First-principles data

Al$_{5}$N$_{6}$Y (#156) by DFT (LDA) → unit-cell volume (12 atoms) 135.3 Å³, volume per atom 11.28 Å³
BaCuF$_{7}$Mg (#14) by DFT (r2SCAN) → conventional cell volume (Z = 4) 507.6 Å³, volume per atom 12.69 Å³
CuNb$_{5}$ (#123) by DFT-PBEsol → unit cell volume (Z = 1) 99.21 Å³
Nb$_{2}$O$_{8}$Pb$_{3}$ (#166) by MACE-MPA-0 (machine-learned potential) → volume of the unit cell (hexagonal axes) 663.4 Å³, number of formula units Z 3, volume per atom 17.01 Å³
CP$_{4}$Si$_{2}$ (#41) by DFT-PBEsol → unit cell volume 550.5 Å³, number of formula units Z 4, volume per atom 19.66 Å³
As$_{2}$Ga$_{3}$P (#156) by DFT-PBEsol → cell volume 130.6 Å³, number of atoms in the cell 6, volume per atom 21.77 Å³
Mn$_{5}$PdS$_{8}$ (#216) by DFT (r2SCAN) → volume of the conventional unit cell (Z = 4) 1021 Å³, volume per atom 18.24 Å³
CSi$_{3}$Sn$_{2}$ (#119) by DFT-PBEsol → volume of the unit cell (Z = 2) 240.9 Å³, volume per atom 20.08 Å³